First-principles data

Task: estimate the r2SCAN meta-GGA result for Mn5Al8 (C2/m).
Answer: conventional cell volume 362.4 Å³ and number of formula units Z 2

Q: What does r²SCAN+rVV10 give for HgIn4Se3 (Pmn21, no. 31)?
A: The conventional cell volume (16 atoms) is 515.7 Å³.

Q: What does DFT (PBE) give for MoGeSi (I4mm, no. 107)?
A: The conventional cell volume (6 atoms) is 87.84 Å³ and the volume per atom is 14.64 Å³.

Q: What does HSE03 give for TaPdAl (I4mm, no. 107)?
A: The conventional cell volume is 92.55 Å³, the number of atoms in the cell is 6 and the volume per atom is 15.43 Å³.

Q: What does HSE06 hybrid DFT give for YNi4Ga2Al (R-3m, no. 166)?
A: The conventional cell volume (hexagonal axes) is 342.9 Å³, the number of formula units Z is 3 and the volume per atom is 14.29 Å³.

Q: What does HSE06 hybrid DFT give for Mg2Cd2SSe2Te (Amm2, no. 38)?
A: The conventional cell volume is 452.3 Å³ and the number of atoms in the cell is 16.

Q: What does DFT (PBE) give for Cd3SSe2 (I-4m2)?
A: The conventional cell volume (Z = 2) is 341.4 Å³.

Task: estimate the SevenNet-0+D3(BJ) (machine-learned potential) result for SnO2 (P3221).
Answer: conventional cell volume (9 atoms) 142.2 Å³ and volume per atom 15.80 Å³

Q: What does HISS+SOC give for LaSnC (P4/nmm, no. 129)?
A: The conventional cell volume is 142.8 Å³ and the number of formula units Z is 2.

Q: What does DFT (PBE) give for Hf4InAlC2 (P-6m2, no. 187)?
A: The conventional cell volume is 138.5 Å³ and the number of formula units Z is 1.

Q: What does rSCAN give for face-centered cubic palladium?
A: The conventional cell volume (4 atoms) is 59.74 Å³ and the volume per atom is 14.93 Å³.

Task: estimate the r2SCAN meta-GGA result for MnCo6Al5 (Cmmm).
Answer: conventional cell volume 274.3 Å³ and number of atoms in the cell 24

Task: estimate the DFT (PBEsol) result for LiCuAl2Se4 (I-4).
Answer: conventional cell volume 353.4 Å³ and number of atoms in the cell 16

Q: What does r2SCAN meta-GGA give for YRhIn (P-62m, no. 189)?
A: The conventional cell volume is 190.2 Å³ and the number of atoms in the cell is 9.

Q: What does MACE-MPA-0 (machine-learned potential) give for TaZn3 (I4/mmm)?
A: The conventional cell volume (Z = 4) is 245.8 Å³.

Task: estimate the DFT (PBEsol) result for Pt3In7 (Im-3m, no. 229).
Answer: conventional cell volume (Z = 4) 843.2 Å³

Task: estimate the HSEsol result for MnNi (P4/mmm, no. 123).
Answer: conventional cell volume (2 atoms) 24.98 Å³

Q: What does r²SCAN+D4 give for HgSb2O6 (P-31m, no. 162)?
A: The conventional cell volume (Z = 1) is 118.4 Å³.

Task: estimate the r2SCAN meta-GGA result for RbCO2N4 (C2/c).
Answer: conventional cell volume 910.1 Å³ and number of formula units Z 8

Task: estimate the r2SCAN meta-GGA result for Mg4SnS6 (Cc, no. 9).
Answer: conventional cell volume 1019 Å³ and number of formula units Z 4

Task: estimate the r2SCAN meta-GGA result for Ni4IrCu4 (I4/mmm).
Answer: conventional cell volume (Z = 2) 205.0 Å³

Q: What does PET-OMat-S (machine-learned potential) give for Nb4InAlC2 (Amm2, no. 38)?
A: The conventional cell volume is 247.4 Å³ and the number of formula units Z is 2.

Task: estimate the MACE-MPA-0 (machine-learned potential) result for chalcopyrite CdGeAs2 (I-42d).
Answer: conventional cell volume 421.4 Å³, number of formula units Z 4 and volume per atom 26.33 Å³

Task: estimate the DFT-LDA result for BaPb2Nb2O8 (R3m, no. 160).
Answer: conventional cell volume (hexagonal axes, 39 atoms) 619.3 Å³

Task: estimate the DFT (PBEsol) result for MnAu2Ag (I-4m2, no. 119).
Answer: conventional cell volume (Z = 2) 129.6 Å³ and volume per atom 16.20 Å³

Task: estimate the r²SCAN+rVV10 result for Ga2Te3 (Cc).
Answer: conventional cell volume (Z = 4) 623.4 Å³

Task: estimate the r²SCAN+rVV10 result for Sc5S6 (P-31c, no. 163).
Answer: conventional cell volume 427.9 Å³, number of atoms in the cell 22 and volume per atom 19.45 Å³

Task: estimate the r2SCAN meta-GGA result for beta-lithium sulfate.
Answer: conventional cell volume (Z = 4) 326.5 Å³ and volume per atom 11.66 Å³

Q: What does r2SCAN meta-GGA give for CrAs2O7 (P-1)?
A: The conventional cell volume (Z = 2) is 266.8 Å³ and the volume per atom is 13.34 Å³.

Task: estimate the r2SCAN meta-GGA result for La2NiAs2 (P63/mmc, no. 194).
Answer: conventional cell volume 240.6 Å³, number of formula units Z 2 and volume per atom 24.06 Å³

Task: estimate the r2SCAN meta-GGA result for CaSm3C (R3m, no. 160).
Answer: conventional cell volume (hexagonal axes, 15 atoms) 454.5 Å³

Task: estimate the DFT (PBE) result for Pb2InBr5 (I4/mcm).
Answer: conventional cell volume 1064 Å³ and number of formula units Z 4